Q: What does r²SCAN give for MnAlGe in Pnma, no. 62 (at a temperature of 300 K)?
A: The lattice thermal conductivity within one 100 nm grain (a) is 2.7 W/(m K), the lattice thermal conductivity within one 100 nm grain (b) is 3.3 W/(m K) and the lattice thermal conductivity within one 100 nm grain (c) is 2.9 W/(m K).

Q: What does r²SCAN+rVV10 give for Ba3AlAs3 in Cmce (at 600 K)?
A: The lattice thermal conductivity within one 100 nm grain (a) is 0.55 W/(m K), the lattice thermal conductivity within one 100 nm grain (b) is 0.52 W/(m K) and the lattice thermal conductivity within one 100 nm grain (c) is 0.55 W/(m K).

Q: What does r²SCAN+rVV10 give for AgIn5Te8 in P-42m, no. 111 (at a temperature of 600 K)?
A: The lattice thermal conductivity within one 100 nm grain (a) is 0.81 W/(m K), the lattice thermal conductivity within one 100 nm grain (b) is 0.81 W/(m K) and the lattice thermal conductivity within one 100 nm grain (c) is 0.39 W/(m K).

Task: estimate the r²SCAN result for Na5PaS5 in C2/m, no. 12 (at a temperature of 300 K).
Answer: lattice thermal conductivity within one 100 nm grain (a) 1.6 W/(m K), lattice thermal conductivity within one 100 nm grain (b) 3.3 W/(m K) and lattice thermal conductivity within one 100 nm grain (c) 1.6 W/(m K)